Simulation summary

stibioclaudetite (SbAsO3), (010) surface, top layer AsO, then SbO by r2SCAN+rVV10 → calculated electronic band gap of the surface 3.78 eV
pinchite (Hg5O4Cl2), (010) surface, top layer Hg, then HgO2 by r2SCAN meta-GGA → calculated electronic band gap of the surface 0.59 eV
CrO (Cccm, orthorhombic), (110) surface, top layer a half layer of Cr, then CrO2 by r2SCAN+U → calculated electronic band gap of the surface 1.74 eV
Sr2YNbO6 (P21/c), (010) surface, ending in O over O and SrO by r2SCAN meta-GGA → calculated electronic band gap of the surface 3.26 eV